Calculated properties

Crystal; Space group; Functional; Result
ZrFePt2; P4/mmm; r2SCAN; magnetic moment per atom 0.52 μB per atom
NaCaPS4; P21/m; r2SCAN shifted to the HSE06 gap; "refractive index at 589 nm at 31° to the c axis 2.14; refractive index for 589 nm light polarised parallel to the b-axis 2.16; index of refraction at 16° to the a-axis for a wavelength of 589 nm 2.19"